Calculated properties

Calculations on InYb₃C (Pm3̄m) with SevenNet-0 (machine-learned potential) yield a ΔHf of -0.04 eV/atom.
Calculations on CoErSi₂ (Cmcm) with DFT (r2SCAN) yield a ΔHf of -0.76 eV/atom.
Calculations on ZrCr₂ZnSe₆ (Pmma) with r²SCAN+rVV10 yield a ΔHf of -1.05 eV/atom.
Calculations on Sc₄GeS₃ (I4/mmm) with DFT (r2SCAN) yield a ΔHf of -1.86 eV/atom.
With r²SCAN+rVV10, we obtain for Ge₃BF₉ (P2₁/c) a ΔHf of -2.48 eV/atom.
Calculations on Ta₂Sc₅B₁₃ (Cmcm) with DFT (r2SCAN) yield a ΔHf of -0.89 eV/atom.
Calculations on Li₅NaCl₃Br₃ (P1) with hybrid DFT (HSE06) yield a ΔHf of -1.83 eV/atom.
Calculations on Cr2MnZn (P4mm) with DFT (r2SCAN) yield a ΔHf of -0.01 eV/atom.
Calculations on scheelite-type PrAsO₄ with DFT (r2SCAN) yield a ΔHf of -2.56 eV/atom.
Calculations on GaHgSbSe (R3m) with DFT (PBEsol) yield a ΔHf of -0.20 eV/atom.
Calculations on ZrCuRbSe₃ (Cmcm) with DFT (r2SCAN) yield a ΔHf of -1.33 eV/atom.
Calculations on SnGa4Te7 (Pc) with DFT (PBEsol) yield a ΔHf of -0.26 eV/atom.
With DFT (r2SCAN), we obtain for Zn₄Pd₂Sr (P4₂/mnm) a ΔHf of -0.50 eV/atom.
Calculations on MgGeP₂ (Pna2₁) with hybrid DFT (HSE06) yield a ΔHf of -0.38 eV/atom.
With PET-OMat-S (machine-learned potential), we obtain for Hg₆Sn₂Se₆TeS (Imm2) a ΔHf of -0.13 eV/atom.
With DFT (r2SCAN), we obtain for Pa₂La₂O₇ (Fd3̄m) a ΔHf of -3.82 eV/atom.
Calculations on IrMoTaTi (F4̄3m) with DFT (r2SCAN) yield a ΔHf of -0.65 eV/atom.
Calculations on Cr₂KF₇ (Cmmm) with DFT (PBEsol) (remark: not the ground state) yield a ΔHf of -2.55 eV/atom.
With r²SCAN+rVV10, we obtain for Fr₂NaCmBr₆ (Fm3̄m) a ΔHf of -2.04 eV/atom.
With DFT (r2SCAN), we obtain for RhTiSrP₂ (I4̄m2) a ΔHf of -1.19 eV/atom.
With r²SCAN+rVV10, we obtain for HgCuI₂ (P2/m) a ΔHf of -0.19 eV/atom.
Calculations on La₄CaN₄ (I4/m) with DFT (PBEsol) yield a ΔHf of -1.20 eV/atom.
Calculations on UMnLi₂Cl₈ (P2/m) with r²SCAN+U+rVV10 yield a ΔHf of -1.93 eV/atom.
With DFT (r2SCAN), we obtain for AlGaIr₂ (P4/mmm) a ΔHf of -0.73 eV/atom.
Calculations on Cu2GaAlSe4 (I-42m) with rMS-RPBEl yield a ΔHf of -0.47 eV/atom.
With DFT (r2SCAN), we obtain for Pt₃Gd₅ (P6₃/mcm) a ΔHf of -0.98 eV/atom.
With DFT (r2SCAN), we obtain for UCuLiS₄ (Imm2) a ΔHf of -1.14 eV/atom.
With r²SCAN+rVV10, we obtain for C16H12O4Sn (P-421c) a ΔHf of -0.03 eV/atom.
When CuSO4·H2O (P-1) is measured, the formation enthalpy is -1085.8 kJ/mol for CuSO4(H2O). Calculations on CuSO4·H2O (P-1) with r²SCAN+U+rVV10 yield a ΔHf of -1.27 eV/atom.
With DFT (r2SCAN), we obtain for Ni2Rh4Zn (C2/m) a ΔHf of -0.07 eV/atom.
Calculations on a two-dimensional crystal of Sc₂STe₂ (Cm) (number of layers: 1) with PET-OMat-S+D3(BJ) (machine-learned potential) yield a ΔHf of -1.25 eV/atom.
With vdW-DF-C09, we obtain for Mg₅S₂Te₃ (I4̄m2) a ΔHf of -1.10 eV/atom.